Calculated properties

| compound | space group | method | result |
|---|---|---|---|
| SnCuAgSe3 | Cm | GGA-PBEsol | unit-cell volume 297.5 Å³; number of atoms in the cell 12 |
| Ga2AuZr | P4/mmm | LAK | unit-cell volume (Z = 1) 72.97 Å³ |
| HfNbC2 | P4/mmm | PET-OMAD-S (machine-learned potential) | unit-cell volume (4 atoms) 46.29 Å³; volume per atom 11.57 Å³ |
| CuBaSi | P63/mmc | vdW-DF3-opt2 | unit-cell volume (Z = 2) 148.0 Å³ |
| Nb | - | SevenNet-l3i5 (machine-learned potential) | unit-cell volume (2 atoms) 36.62 Å³ |
| C7H5Br2NO2 | P-1 | rVV10 | unit-cell volume (34 atoms) 406.9 Å³ |
| Mg6SeO5 | P31m | r²SCAN | unit-cell volume (Z = 1) 161.8 Å³ |
| Bi2FeCoO8 | Cmmm | SevenNet-0 (machine-learned potential) | unit-cell volume 301.8 Å³; number of atoms in the cell 24 |